Simulation summary

Calculations on Bi2Pb5S8 in P-3m1, #164 with r2SCAN+rVV10 yield a net moment of 0.00 μB/formula unit.
Calculations on Pd2LaSi in Pnma, #62 with r2SCAN yield a net moment of 0.00 μB/formula unit.
With r2SCAN+U, we obtain for Ni2Ag4F9 in C2/c, #15 a net moment of 3.0 μB/formula unit.
Calculations on WTeO6 in R-3, #148 with r2SCAN+D4 yield a net moment of 0.00 μB/formula unit.
With vdW-DF-cx, we obtain for CrBr3 in R-3 a net moment of 3.0 μB/formula unit.
Calculations on NaLiTa2O6 in Pmn21 with r2SCAN yield a net moment of 0.00 μB/formula unit.
Calculations on ZnMgTe2 in P-4m2, #115 with r2SCAN+rVV10 yield a net moment of 0.00 μB/formula unit.
With r2SCAN, we obtain for TaSbO4F2 in P-3m1, #164 a net moment of 0.00 μB/formula unit.
With r2SCAN, we obtain for AuAcSb in P63/mmc, #194 a net moment of 0.00 μB/formula unit.
With PBE, we obtain for Au4Ba in Cmcm, #63 a net moment of 0.00 μB/formula unit.
With r2SCAN, we obtain for RuAg2SrF8 in P2/m, #10 a net moment of 0.00 μB/formula unit.
With r2SCAN, we obtain for Li3SO4Br in P4/nmm, #129 a net moment of 0.00 μB/formula unit.
With r2SCAN+D3(BJ), we obtain for ZrTaTi2V2Ru2 in P-4m2 a net moment of 0.00 μB/formula unit.
With r2SCAN, we obtain for β-AgVO3 in Cm a net moment of 0.00 μB/formula unit.
With r2SCAN+rVV10, we obtain for Si3Te2Se in P-3m1, #164 a net moment of 0.00 μB/formula unit.
Calculations on Ni4Al3Ge in R-3m with r2SCAN yield a net moment of 0.00 μB/formula unit.